Calculated properties

TiCo2Pt in P4/mmm by PBEsol+DMFT => largest long-lived d-shell local moment in the paramagnetic state 0.323 Bohr magnetons, highest instantaneous on-site magnetic moment of the d electrons 1.593 Bohr magnetons, mass enhancement factor 1.562
monoclinic La4NiPt3Sn2 in Cm, monoclinic by PBEsol+DMFT => largest long-lived d-shell local moment in the paramagnetic state 0.078 Bohr magnetons, highest instantaneous on-site magnetic moment of the d electrons 1.002 Bohr magnetons, mass enhancement factor 1.065
trigonal CrTiSi3C5 in P3m1, trigonal, (0001)-plane biaxial strain: -0.5% by PBEsol+DMFT => largest long-lived d-shell local moment in the paramagnetic state 1.785 Bohr magnetons, highest instantaneous on-site magnetic moment of the d electrons 2.413 Bohr magnetons
tetragonal Hf5Ir4Co in P4/mmm, tetragonal by PBEsol+DMFT (remark: not the ground state) => largest long-lived d-shell local moment in the paramagnetic state 0.975 Bohr magnetons, highest instantaneous on-site magnetic moment of the d electrons 1.628 Bohr magnetons
orthorhombic FeNi5 in Cmmm, orthorhombic, +1.5% axial strain in the [001] direction by PBEsol+DMFT => largest long-lived d-shell local moment in the paramagnetic state 2.500 Bohr magnetons, highest instantaneous on-site magnetic moment of the d electrons 2.733 Bohr magnetons
trigonal AlVW in P3m1, trigonal by PBEsol+DMFT => largest long-lived d-shell local moment in the paramagnetic state 0.147 Bohr magnetons, highest instantaneous on-site magnetic moment of the d electrons 1.813 Bohr magnetons, mass enhancement factor 1.182
PtNi3 in R-3m by PBEsol+DMFT => largest long-lived d-shell local moment in the paramagnetic state 0.329 Bohr magnetons, highest instantaneous on-site magnetic moment of the d electrons 1.057 Bohr magnetons, mass enhancement factor 2.010
Cs2CrBr6 in Fm-3m, +3% uniaxial strain along [110] by PBEsol+DMFT => largest long-lived d-shell local moment in the paramagnetic state 3.142 Bohr magnetons, highest instantaneous on-site magnetic moment of the d electrons 3.379 Bohr magnetons
cubic BaSrMnTeO6 in F-43m, cubic by PBEsol+DMFT (remark: not the ground state) => largest long-lived d-shell local moment in the paramagnetic state 4.787 Bohr magnetons, highest instantaneous on-site magnetic moment of the d electrons 4.810 Bohr magnetons
hexagonal Ta6FeAl2 in P-62m, hexagonal by PBEsol+DMFT => largest long-lived d-shell local moment in the paramagnetic state 0.120 Bohr magnetons, highest instantaneous on-site magnetic moment of the d electrons 1.726 Bohr magnetons, mass enhancement factor 1.043
hexagonal VMoN2 in P-6m2, hexagonal, (11-20) facet, 5.6 Å thick film by PBEsol+DMFT => largest long-lived d-shell local moment in the paramagnetic state 0.462 Bohr magnetons, highest instantaneous on-site magnetic moment of the d electrons 1.786 Bohr magnetons, mass enhancement factor 1.318
L12 MnNi3 in Pm-3m by PBEsol+DMFT => largest long-lived d-shell local moment in the paramagnetic state 3.440 Bohr magnetons, highest instantaneous on-site magnetic moment of the d electrons 3.621 Bohr magnetons
D022 VPt3 in I4/mmm, tetragonal, (100) biaxial strain, ε_∥ = +1.5%, ε_⊥ = 0 by PBEsol+DMFT => largest long-lived d-shell local moment in the paramagnetic state 0.728 Bohr magnetons, highest instantaneous on-site magnetic moment of the d electrons 2.010 Bohr magnetons, mass enhancement factor 1.455
zinc blende cobalt mononitride, (110)-plane biaxial strain: +2% by PBEsol+DMFT => largest long-lived d-shell local moment in the paramagnetic state 0.319 Bohr magnetons, highest instantaneous on-site magnetic moment of the d electrons 1.655 Bohr magnetons, mass enhancement factor 1.479
FePt3 in I4/mmm, +1.5% biaxial strain in the (001) plane, other dimensions held by PBEsol+DMFT => largest long-lived d-shell local moment in the paramagnetic state 2.819 Bohr magnetons, highest instantaneous on-site magnetic moment of the d electrons 2.981 Bohr magnetons
VSi in P213 by PBEsol+DMFT => largest long-lived d-shell local moment in the paramagnetic state 0.142 Bohr magnetons, highest instantaneous on-site magnetic moment of the d electrons 1.869 Bohr magnetons, mass enhancement factor 1.244
monoclinic WMo2VO8 in P2/m, monoclinic by PBEsol+DMFT => largest long-lived d-shell local moment in the paramagnetic state 1.615 Bohr magnetons, highest instantaneous on-site magnetic moment of the d electrons 2.152 Bohr magnetons
rhombohedral La2CoSn in R3m, rhombohedral by PBEsol+DMFT => largest long-lived d-shell local moment in the paramagnetic state 0.306 Bohr magnetons, highest instantaneous on-site magnetic moment of the d electrons 1.518 Bohr magnetons, mass enhancement factor 1.224
1T-vanadium diselenide by PBEsol+DMFT => largest long-lived d-shell local moment in the paramagnetic state 0.627 Bohr magnetons, highest instantaneous on-site magnetic moment of the d electrons 1.929 Bohr magnetons, mass enhancement factor 1.617
triclinic GaVSe4 in P1, triclinic by PBEsol+DMFT => largest long-lived d-shell local moment in the paramagnetic state 0.801 Bohr magnetons, highest instantaneous on-site magnetic moment of the d electrons 2.013 Bohr magnetons, mass enhancement factor 1.423